{"formula": "In6Au2PtPd3", "sg": "Immm", "xc": "PBEsol", "unit-cell volume (Z = 2) [Å³]": 430.6}
{"formula": "CuLuO2", "sg": "P63/mmc", "xc": "PET-OMat-S+D3(BJ) (machine-learned potential)", "unit-cell volume [Å³]": 113.8, "number of formula units Z": 2}
{"formula": "Y2O2Te", "sg": "I4/mmm", "xc": "LDA", "volume of the conventional unit cell (10 atoms) [Å³]": 179.5, "volume per atom [Å³]": 17.95}
{"formula": "Al2LuLaO6", "sg": "P-3m1", "xc": "HSE06", "unit cell volume (10 atoms) [Å³]": 123.9}
{"formula": "AlGa3P3Sb", "sg": "Pmm2", "xc": "r2SCAN", "unit cell volume [Å³]": 178.4, "number of formula units Z": 1}
{"formula": "Bi2Sn2Te5", "sg": "P3m1", "xc": "r²SCAN+rVV10", "unit cell volume [Å³]": 302.9, "number of atoms in the cell": 9}
{"formula": "Sn4AgAu2Co", "sg": "P2/m", "xc": "PBE", "unit-cell volume (Z = 1) [Å³]": 174.1}
{"formula": "Ag4Si2TeSe5", "sg": "Cm", "xc": "HSE06", "unit cell volume [Å³]": 623.0, "number of atoms in the cell": 24}
{"formula": "Na4PbTi3C8N16", "sg": "R-3m", "xc": "r2SCAN", "unit cell volume (hexagonal axes, 96 atoms) [Å³]": 1170}
{"formula": "CoNiAl2", "sg": "Pmmm", "xc": "PET-OMat-S (machine-learned potential)", "volume of the unit cell (4 atoms) [Å³]": 47.36, "volume per atom [Å³]": 11.84}
{"formula": "NiCoGeSi", "sg": "Pmc21", "xc": "PBEsol", "volume of the conventional unit cell [Å³]": 98.34, "number of formula units Z": 2}
{"formula": "Y2Si2B", "sg": "Amm2", "xc": "r2SCAN", "unit cell volume [Å³]": 354.4, "number of atoms in the cell": 20}
{"formula": "Tm2Ba3O6", "sg": "I4/mmm", "xc": "r2SCAN", "unit cell volume [Å³]": 398.9, "number of formula units Z": 2}
{"formula": "CuAg5Ni4", "sg": "P4/mmm", "xc": "r2SCAN", "unit cell volume (10 atoms) [Å³]": 138.9, "volume per atom [Å³]": 13.89}
{"formula": "HfSi29N40", "sg": "Pm", "xc": "r2SCAN", "cell volume V (70 atoms) [Å³]": 739.9, "volume per atom [Å³]": 10.57}
{"formula": "InAuTe2", "sg": "P3m1", "xc": "PET-MAD-S 1.6 (machine-learned potential)", "unit cell volume [Å³]": 135.5, "number of atoms in the cell": 4}
{"formula": "SnTiS4", "sg": "C2/m", "xc": "PBE+D3(BJ)", "unit cell volume (12 atoms) [Å³]": 245.4, "volume per atom [Å³]": 20.45}
{"formula": "V4Zn3CaO12", "sg": "P-1", "xc": "r²SCAN+U", "volume of the conventional unit cell (Z = 1) [Å³]": 198.8}
{"formula": "GeTiO4", "sg": "P21/c", "xc": "PET-OMAD-S+D3(BJ) (machine-learned potential)", "volume of the unit cell (Z = 2) [Å³]": 116.9}
{"formula": "zirconium monosilicide", "sg": "Fm-3m", "xc": "MS2", "conventional cell volume (8 atoms) [Å³]": 156.4}
{"formula": "InNi2Y5", "sg": "I4/mcm", "xc": "r2SCAN", "volume of the conventional unit cell [Å³]": 796.2, "number of atoms in the cell": 32}
{"formula": "SnGe3O6", "sg": "R3", "xc": "r²SCAN+rVV10", "conventional cell volume (hexagonal axes) [Å³]": 425.0, "number of formula units Z": 3}
{"formula": "pseudocubic cadmium indium selenide", "xc": "MACE-MPA-0 (machine-learned potential)", "cell volume [Å³]": 215.7, "number of formula units Z": 1}
{"formula": "CaSe", "sg": "F-43m", "xc": "r2SCAN", "volume of the unit cell (8 atoms) [Å³]": 282.2}